Computed values

According to r2SCAN shifted to the HSE06 gap, Tl2CoNp3O12 [C2/m] has a long-wavelength limit of the optical refractive index n∞ of 2.24, an ion-clamped dielectric constant of 5.03, a real part of the complex refractive index at 589 nm of 2.35, a long-wavelength birefringence of 0.095, a Δn at 589 nm of 0.102 and a photon energy hν at the 1 per micron onset of direct absorption of 2.75 eV. According to r2SCAN shifted to the HSE06 gap, Cs4CdU3O12 [Im-3m] has a long-wavelength limit of the optical refractive index n∞ of 2.09, an ion-clamped dielectric constant of 4.35, a real part of the complex refractive index at 589 nm of 2.15, an Abbe number of 21, a photon energy hν at the 1 per micron onset of direct absorption of 3.96 eV and a calculated E_onset − Eg of 0.32 eV.